{"compound": "as-grown Ge:Ga (Ga concentration 10^16 cm⁻³, growth at 900 °C)", "method": "VASP (PBEsol)", "remark": "an upper limit", "base-10 logarithm of the compensating charge per cubic centimeter": 12}
{"compound": "MoSe2:Nb ([Nb] = 10^20.3 cm⁻³, growth temperature 700 °C, anion share 0.85)", "method": "Our DFT code (r²SCAN)", "remark": "an upper limit", "base-10 logarithm of the compensating charge per cubic centimeter": 12}
{"compound": "4H polytype of SiC containing 10^19.5 Be dopant atoms/cm³ after growth at 2200 °C in a 10^−1 bar hydrogen ambient with anion share 1", "method": "VASP (PBEsol with hybrid band edges)", "remark": "hydrogen from H2 or its compound with the anion, whichever gives it the lower chemical potential", "base-10 logarithm of the compensating charge per cubic centimeter": 18.14, "μ − μ_sat [eV]": 0.148}
{"compound": "BP:Be ([Be] = 10^18.55 cm⁻³, growth temperature 1100 °C, anion share 0.1)", "method": "VASP (PBEsol)", "remark": "an upper limit", "base-10 logarithm of the compensating charge per cubic centimeter": 12}